Simulation summary

crystal; space group; case; method; remark; result
Zn2Sn2As3N; C2; Ni_{Sn} center; r2SCAN with HSE06 band edges; -; "charge-state transition level (0/-) referenced to the VBM 0.15 eV; charge-state transition level (0/-) under the CBM 0.14 eV"
Sr4Nb2O9; P63/m; Li on Sr's site, site 4f at 1/3 2/3 0.14; r2SCAN with HSE06 band edges; further charges may be stable; emission linewidth at 300 K for electron capture by the 0 charge state 0.78 eV
K4P2S6; P21/c; -; HSE06; -; "calculated lowest direct bandgap 4.14 eV; bandgap calculated with spin–orbit coupling (SOC) 4.11 eV"
Ta4NbRu; P4/mmm; -; r²SCAN; -; "imaginary dielectric function ε_2 (interband only) at 0.5 eV 70; imaginary dielectric function ε_2 (interband only) at 0.75 eV 53; imaginary dielectric function ε_2 (interband only) at 1 eV 43; imaginary dielectric function ε_2 (interband only) at 1.25 eV 35; imaginary dielectric function ε_2 (interband only) at 1.5 eV 31; imaginary dielectric function ε_2 (interband only) at 2 eV 25"
HfSeTe; P-3m1; -; r2SCAN+rVV10; without LO-TO splitting; ω_max(Γ) 215 cm^-1
Ba2ZnSe3; Pnma; -; strained cells' levels (r2SCAN, without spin-orbit coupling); -; electron deformation potential 2.7 eV
CaMnCoC2; I-4m2; -; r2SCAN + SOC; -; cobalt orbital moment m_orb for S ∥ c 0.003 μ_B
FeB-type ZrGe; -; (110) slab; r²SCAN; -; γ_surf 1.49 J/m²